Simulation summary

Formula  Symmetry  Theory  Result
CoPd2PtNi8B4  Cm  r2SCAN  conventional cell volume (Z = 2) 322.5 Å³
Ga2Pt2SrBa  #164  r2SCAN  volume of the conventional unit cell 152.1 Å³; number of formula units Z 1
VSc5ZrTe2  #38  PET-MAD-S 1.6 (machine-learned potential)  unit-cell volume 405.1 Å³; number of atoms in the cell 18
Ca2SrBaSe8  #89  SevenNet-l3i5 (machine-learned potential)  volume of the unit cell (12 atoms) 328.9 Å³
Al2TaNbO8  Cm  SevenNet-l3i5 (machine-learned potential)  unit-cell volume 296.5 Å³; number of formula units Z 2
Ga3Ru2Ni  #123  r2SCAN  volume of the unit cell (Z = 1) 78.12 Å³; volume per atom 13.02 Å³
NbTl2CsS4  #121  r²SCAN+rVV10  unit cell volume 488.3 Å³; number of formula units Z 2; volume per atom 30.52 Å³
SnCu2Hf2  #127  r2SCAN  conventional cell volume (10 atoms) 175.6 Å³
ScInSe2  P63/mmc  HSE06  unit cell volume 203.9 Å³; number of formula units Z 2
Rh6AlHf2Sc3  #71  r2SCAN  volume of the conventional unit cell 390.4 Å³; number of formula units Z 2; volume per atom 16.27 Å³
PbCdS2  R-3m  PET-OMat-S (machine-learned potential)  unit cell volume (hexagonal axes) 285.9 Å³; number of atoms in the cell 12
TaZr7C4  #156  PET-MAD-S 1.6 (machine-learned potential)  conventional cell volume 205.5 Å³; number of formula units Z 1
Zn2OS  #122  MACE-MPA-0+D3(BJ) (machine-learned potential)  unit cell volume (Z = 4) 244.4 Å³
B-Gd2O3  -  rigid-ion Morse (force field)  cell volume (30 atoms) 443.6 Å³
α-Sn  #227  MS2  unit cell volume (8 atoms) 276.9 Å³
PrB6  #221  PBE  unit-cell volume (Z = 1) 71.19 Å³
NbAlTe2  #164  PBEsol  cell volume (Z = 1) 91.44 Å³
Ag3AuAl4S2Te6  P1  PET-OMAD-S+D3(BJ) (machine-learned potential)  volume of the conventional unit cell (16 atoms) 411.9 Å³
W2Ta2Ge3Si5  Pm  PBEsol  unit-cell volume 173.6 Å³; number of atoms in the cell 12; volume per atom 14.47 Å³
Os2O3Br4  #47  r²SCAN+rVV10  conventional cell volume (Z = 1) 185.3 Å³
RhMg2Sb  #216  r2SCAN  conventional cell volume (Z = 4) 285.8 Å³
Cu2ZnSnTe2Se2  C2  r²SCAN+rVV10  cell volume 406.9 Å³; number of formula units Z 2; volume per atom 25.43 Å³
Al3Ru4Nb  #47  SCAN  conventional cell volume (Z = 1) 110.2 Å³
Ga5NiLu3  #189  MS2  unit cell volume (9 atoms) 158.5 Å³